Calculations on TiMnFeSn intermetallic (F-43m, cubic) with r2SCAN yield a volume of the unit cell (Z = 4) of 249.9 Å³.